DFT results

Task: estimate the r2SCAN + SOC result for holes in KBiP2S6 [P21].
Answer: maximum S²σ/τ at 300 K 5.6 ×10¹⁰ W/(m K² s), maximum S²σ/τ at 600 K 8.7 ×10¹⁰ W/(m K² s) and maximum S²σ/τ at 900 K 10 ×10¹⁰ W/(m K² s)

Task: estimate the r2SCAN meta-GGA result for Ga2O (gallium(I) oxide) [I-42d, No. 122] (spin-unpolarized).
Answer: mass per unit volume 5.83 g/cm³, cohesive energy 3.64 eV/atom and density of states at the Fermi level 0.046 per eV per atom
In experiments on Ga2O (phase not stated), the density is 4.77 g/cm³.

Task: estimate the r2SCAN+rVV10 result for CuLaBaTe3 [Cmcm, No. 63].
Answer: m_h* along a 0.51 mₑ, m_h* (∥ b) 0.97 mₑ and effective hole mass along the crystallographic c axis 1.1 mₑ

Q: What does DFT (PBEsol) give for CoLa6O12 [R-3, No. 148]?
A: The average volume per atom is 15 Å3/atom.

Q: What does r2SCAN+U give for MnLiKO2 [C2/m, No. 12]?
A: The ΔE_hull is 0.0 meV per atom and the mass per unit volume is 3.29 g/cm³.

Task: estimate the r2SCAN+rVV10 shifted to the HSE06 gap result for InBi2Tl3S6 [C2/m, No. 12].
Answer: refractive index n_b at 589 nm 4.03, refractive index n along [100] at λ = 589 nm 4.03 and RI (λ = 589 nm, ⊥ ab plane) 4.32

Task: estimate the r2SCANh result for Ba(N3)2 (barium azide) [P21/m, No. 11].
Answer: calculated minimum direct band gap 5.01 eV

Task: estimate the r2SCAN shifted to the HSE06 gap result for Mg2RhO2(BO3) [Pbam].
Answer: refractive index n along [100] at λ = 589 nm 1.98, refractive index n_b at 589 nm 1.95 and refractive index along the c axis at 589 nm 2.11